{"formula": "Cu4WO5", "sg": "I-4", "xc": "r²SCAN+U", "unit cell volume (20 atoms) [Å³]": 284.0}
{"formula": "tetragonal CsLa₃Ni₈Ge₆As₂", "sg": "#123", "xc": "r2SCAN meta-GGA", "volume of the unit cell (Z = 1) [Å³]": 377.8}
{"formula": "rhombohedral InGeSb₂", "sg": "#166", "xc": "r2SCAN meta-GGA", "unit-cell volume (hexagonal axes) [Å³]": 313.5, "number of formula units Z": 3}
{"formula": "tetragonal perovskite potassium niobate", "xc": "GGA-PBEsol", "conventional cell volume (Z = 1) [Å³]": 63.90}
{"formula": "Al2S2BrCl", "sg": "Cm", "xc": "r²SCAN+rVV10", "unit cell volume [Å³]": 298.7, "number of formula units Z": 2, "volume per atom [Å³]": 24.89}
{"formula": "orthorhombic ordered CdS₀.₇₅Te₀.₂₅", "sg": "#65", "xc": "DFT-LDA", "unit cell volume [Å³]": 336.0, "number of atoms in the cell": 16, "volume per atom [Å³]": 21.00}
{"formula": "MgZnTe2", "sg": "Pmn21", "xc": "r²SCAN+rVV10", "conventional cell volume (8 atoms) [Å³]": 245.4, "volume per atom [Å³]": 30.67}
{"formula": "omega-phase titanium", "xc": "PET-OMAD-S (machine-learned potential)", "conventional cell volume [Å³]": 49.37, "number of atoms in the cell": 3, "volume per atom [Å³]": 16.46}